DFT results

HSE06 hybrid DFT predicts that Cs₂BeCrSe₄ (space group Fddd, orthorhombic) has a calculated band gap of 1.49 eV. HSEsol gives Ag16Mg8RuSi7Se32 (space group P-42m) a calculated band gap of 1.20 eV. HSEsol predicts that Zn₅Ga₁₂O₂N₁₄ (space group Imm2, orthorhombic) has a calculated band gap of 2.16 eV. r2SCAN+U+rVV10 gives Ag₃MoBr₂Cl₆ (space group C2/m, monoclinic) a calculated band gap of 0.00 eV.